At the r2SCAN level, Y2Ag2Se3S (Cm) shows a single-crystal elastic constant C11 of 117 GPa, a single-crystal elastic constant C12 of 29.8 GPa, a single-crystal elastic constant C13 of 43.2 GPa, a single-crystal elastic constant C22 of 115 GPa, a single-crystal elastic constant C23 of 47.2 GPa and a single-crystal elastic constant C33 of 86.6 GPa. According to r2SCAN, Nd2HgO4 (C2/m) has a single-crystal elastic constant C11 of 204 GPa, a single-crystal elastic constant C12 of 90.9 GPa, a single-crystal elastic constant C13 of 87.6 GPa, a single-crystal elastic constant C22 of 161 GPa, a single-crystal elastic constant C23 of 65.4 GPa and a single-crystal elastic constant C33 of 180 GPa. At the r2SCAN level, HfTaIr6 (P4/mmm) shows a single-crystal elastic constant C11 of 620 GPa, a single-crystal elastic constant C12 of 122 GPa, a single-crystal elastic constant C13 of 231 GPa, a single-crystal elastic constant C33 of 519 GPa, a single-crystal elastic constant C44 of 253 GPa and a single-crystal elastic constant C66 of 144 GPa. According to r2SCAN+rVV10, SrAgMnTe3 (P21/m) has a single-crystal elastic constant C46 of -4.3 GPa. According to r2SCAN, YCoZn2 (Cmcm) has a single-crystal elastic constant C11 of 124 GPa, a single-crystal elastic constant C12 of 51.2 GPa, a single-crystal elastic constant C13 of 91.3 GPa, a single-crystal elastic constant C22 of 95.0 GPa, a single-crystal elastic constant C23 of 48.9 GPa and a single-crystal elastic constant C33 of 122 GPa. At the r2SCAN level, NaLiGe4O9 (Pca21) shows a single-crystal elastic constant C11 of 144 GPa, a single-crystal elastic constant C12 of 63.1 GPa, a single-crystal elastic constant C13 of 66.1 GPa, a single-crystal elastic constant C22 of 190 GPa, a single-crystal elastic constant C23 of 68.4 GPa and a single-crystal elastic constant C33 of 158 GPa. At the r2SCAN+U level, SrV(PO4)2 (C2/m) shows a single-crystal elastic constant C11 of 118 GPa, a single-crystal elastic constant C12 of 58.0 GPa, a single-crystal elastic constant C13 of 26.9 GPa, a single-crystal elastic constant C22 of 228 GPa, a single-crystal elastic constant C23 of 62.0 GPa and a single-crystal elastic constant C33 of 123 GPa. At the r2SCAN+U level, SrMgFe(PO4)2 (P-1) shows a single-crystal elastic constant C45 of -3.7 GPa, a single-crystal elastic constant C46 of -0.5 GPa and a single-crystal elastic constant C56 of 5.6 GPa. At the r2SCAN level, Mg4GaBi2 (P1) shows a single-crystal elastic constant C45 of 2.5 GPa, a single-crystal elastic constant C46 of -2.5 GPa and a single-crystal elastic constant C56 of 3.5 GPa. According to r2SCAN, Y4CoCu3 (Pmm2) has a single-crystal elastic constant C44 of 26.9 GPa, a single-crystal elastic constant C55 of 18.0 GPa and a single-crystal elastic constant C66 of 34.1 GPa. According to r2SCAN+rVV10, La6GeTe5 (C2/m) has a single-crystal elastic constant C44 of 49.8 GPa, a single-crystal elastic constant C55 of 50.2 GPa, a single-crystal elastic constant C66 of 33.4 GPa, a single-crystal elastic constant C15 of -23.3 GPa, a single-crystal elastic constant C25 of 23.1 GPa and a single-crystal elastic constant C35 of 0.1 GPa. At the r2SCAN level, Ca6Si2O (Fm-3m) shows a single-crystal elastic constant C11 of 99.9 GPa, a single-crystal elastic constant C12 of 21.3 GPa and a single-crystal elastic constant C44 of 45.3 GPa. At the r2SCAN level, NaCdSbS3 (C2/c) shows a single-crystal elastic constant C46 of 0.1 GPa. At the r2SCAN+rVV10 level, Cs2ZnP2Se6 (P-1) shows a single-crystal elastic constant C45 of 3.3 GPa, a single-crystal elastic constant C46 of 0.5 GPa and a single-crystal elastic constant C56 of 2.1 GPa. At the r2SCAN level, CaTiN2 (Pna21) shows a single-crystal elastic constant C44 of 74.2 GPa, a single-crystal elastic constant C55 of 61.2 GPa and a single-crystal elastic constant C66 of 53.0 GPa. At the r2SCAN level, EuPt2Si2 (P4/nmm) shows a single-crystal elastic constant C11 of 212 GPa, a single-crystal elastic constant C12 of 72.0 GPa, a single-crystal elastic constant C13 of 123 GPa, a single-crystal elastic constant C33 of 213 GPa, a single-crystal elastic constant C44 of 68.7 GPa and a single-crystal elastic constant C66 of 11.2 GPa. At the r2SCAN+rVV10 level, Ba6Bi3O (Cmc21) shows a single-crystal elastic constant C44 of 6.7 GPa, a single-crystal elastic constant C55 of 7.3 GPa and a single-crystal elastic constant C66 of 3.4 GPa. At the r2SCAN level, BaNiIn2 (Cmcm) shows a single-crystal elastic constant C11 of 92.2 GPa, a single-crystal elastic constant C12 of 36.4 GPa, a single-crystal elastic constant C13 of 42.1 GPa, a single-crystal elastic constant C22 of 52.0 GPa, a single-crystal elastic constant C23 of 28.9 GPa and a single-crystal elastic constant C33 of 87.9 GPa. At the r2SCAN+rVV10 level, YB (R-3m) shows a single-crystal elastic constant C11 of 204 GPa, a single-crystal elastic constant C12 of 38.5 GPa, a single-crystal elastic constant C13 of 35.5 GPa, a single-crystal elastic constant C33 of 140 GPa, a single-crystal elastic constant C44 of 6.9 GPa and a single-crystal elastic constant C14 of -8.6 GPa. At the r2SCAN level, PbUSiO6·H2O (P21/c) shows a single-crystal elastic constant C46 of -0.9 GPa. At the r2SCAN+U level, Mn3Ti(PO4)4 (Pm) shows a single-crystal elastic constant C44 of 27.4 GPa, a single-crystal elastic constant C55 of 44.6 GPa, a single-crystal elastic constant C66 of 24.8 GPa, a single-crystal elastic constant C15 of -1.7 GPa, a single-crystal elastic constant C25 of 2.6 GPa and a single-crystal elastic constant C35 of -14.2 GPa. At the r2SCAN level, ScInF4 (C2/c) shows a single-crystal elastic constant C44 of 43.4 GPa, a single-crystal elastic constant C55 of 19.7 GPa, a single-crystal elastic constant C66 of 21.2 GPa, a single-crystal elastic constant C15 of 1.1 GPa, a single-crystal elastic constant C25 of -1.7 GPa and a single-crystal elastic constant C35 of -11.4 GPa. According to r2SCAN, spinel MnCr2S4 (Fd-3m) has a single-crystal elastic constant C11 of 125 GPa, a single-crystal elastic constant C12 of 69.9 GPa and a single-crystal elastic constant C44 of 45.2 GPa. At the r2SCAN level, Y5Rh6In (Immm) shows a single-crystal elastic constant C44 of 44.8 GPa, a single-crystal elastic constant C55 of 37.2 GPa and a single-crystal elastic constant C66 of 42.7 GPa. According to r2SCAN, Pb4O(PO4)2 (P21/c) has a single-crystal elastic constant C44 of 21.0 GPa, a single-crystal elastic constant C55 of 12.9 GPa, a single-crystal elastic constant C66 of 28.8 GPa, a single-crystal elastic constant C15 of -0.8 GPa, a single-crystal elastic constant C25 of 1.0 GPa and a single-crystal elastic constant C35 of 2.0 GPa. According to r2SCAN, Sc4MnZn3 (P4/mmm) has a single-crystal elastic constant C11 of 114 GPa, a single-crystal elastic constant C12 of 54.0 GPa, a single-crystal elastic constant C13 of 61.9 GPa, a single-crystal elastic constant C33 of 109 GPa, a single-crystal elastic constant C44 of 66.8 GPa and a single-crystal elastic constant C66 of 65.4 GPa. At the r2SCAN level, GeP4 (P21/c) shows a single-crystal elastic constant C11 of 57.7 GPa, a single-crystal elastic constant C12 of 29.3 GPa, a single-crystal elastic constant C13 of 40.1 GPa, a single-crystal elastic constant C22 of 49.4 GPa, a single-crystal elastic constant C23 of 34.4 GPa and a single-crystal elastic constant C33 of 93.5 GPa. According to r2SCAN, AuAs2Te (P2/m) has a single-crystal elastic constant C46 of -17.3 GPa. At the r2SCAN level, KCN4HO5 (Cc) shows a single-crystal elastic constant C46 of 0.6 GPa. At the r2SCAN level, Sr2AlSn2 (Ibam) shows a single-crystal elastic constant C44 of 11.2 GPa, a single-crystal elastic constant C55 of 17.6 GPa and a single-crystal elastic constant C66 of 12.6 GPa. According to r2SCAN, La2Rh3Ga (R-3m) has a single-crystal elastic constant C11 of 186 GPa, a single-crystal elastic constant C12 of 59.1 GPa, a single-crystal elastic constant C13 of 96.0 GPa, a single-crystal elastic constant C33 of 233 GPa, a single-crystal elastic constant C44 of 23.9 GPa and a single-crystal elastic constant C14 of 5.4 GPa. At the r2SCAN level, LiNb3O8 (P21/c) shows a single-crystal elastic constant C46 of -5.1 GPa.